Formula; Space group; Theory; Largest atomic magnetic moment [μB]; Magnetic polarization J [T]; Energy of the lowest non-ferromagnetic order relative to the ferromagnetic state [meV per magnetic atom]
SrCaFe2O5; P4/mmm; DFT (r2SCAN); 3.54; 0.00; -367